Simulation summary

MnCoIrSn [Pmmm]; MACE-MPA-0 (machine-learned potential); volume of the unit cell 58.71 Å³; number of atoms in the cell 4
HgCdS2 [I-42d]; r2SCAN+rVV10; cell volume (16 atoms) 405.0 Å³
Ba4Ti3O10 [I4/mmm]; MACE-MPA-0 (machine-learned potential); unit cell volume 483.1 Å³; number of formula units Z 2
fluorite-type strontium chloride [Fm-3m]; GGA-PBE; volume of the conventional unit cell 350.2 Å³; number of formula units Z 4
Pt3Pd2Cu [P-3m1]; r²SCAN; conventional cell volume (Z = 1) 87.55 Å³; volume per atom 14.59 Å³
Hf3BN2 [Immm]; LDA; unit cell volume 141.8 Å³; number of atoms in the cell 12; volume per atom 11.82 Å³
LaAcGa2O6 [R32]; r²SCAN; cell volume V (hexagonal axes, Z = 3) 362.1 Å³; volume per atom 12.07 Å³
Pb2SSe [Fd-3m]; PET-OMAD-S (machine-learned potential); unit cell volume 1731 Å³; number of formula units Z 16